Computed values

Within r2SCAN+rVV10, B2BaSe6 (Cmce) is found to have a crystallographic density Dx of 4.71 g/cm^3, an energy relative to competing phases of 5 meV atom⁻¹ and a cohesive energy (E_coh) of 4.14 eV atom⁻¹.
Within r²SCAN, B4Er4Mn3Ni13 (Amm2) is found to have a crystallographic density Dx of 9.13 g/cm^3, an energy relative to competing phases of 49 meV atom⁻¹ and a total DOS at the Fermi energy of 0.52 per eV per atom.
ScGaAl2O6 (Pna21) was studied in r²SCAN, where its crystallographic density Dx equals 4.38 g/cm^3, its energy relative to competing phases equals 28 meV atom⁻¹ and its cohesive energy (E_coh) equals 6.22 eV atom⁻¹.
Within r2SCAN+rVV10, amorphous 42.9Ga2O3·57.1ZnO (remark: a learned potential made the glass) is found to have a dens. of 5.212 g/cm^3, a modulus of elasticity of 99.594 GPa, an average cation CN of 4.292, an average bond length d_avg of 1.916 Å and a formation energy relative to the pure elements of -1.846 eV atom⁻¹.
Within r2SCAN+rVV10, a-Ag5Sn5Se78S12 (remark: a learned potential made the glass) is found to have a dens. of 4.455 g/cm^3, a modulus of elasticity of 16.4 GPa, a mean coordination number of 2.41, an average bond length d_avg of 2.452 Å and a formation energy relative to the pure elements of 0.0446 eV atom⁻¹.
Ni50Ta30B20 metallic glass was studied in r²SCAN (remark: a learned potential made the glass), where its mass density ρm equals 12.1 g/cm^3.
low-temperature monoclinic barium bismuth oxide (P21/c) was studied in r²SCAN, where its crystallographic density Dx equals 7.90 g/cm^3. In experiments on BaBiO3 (orthorhombic), the density is 7.88 g/cm³.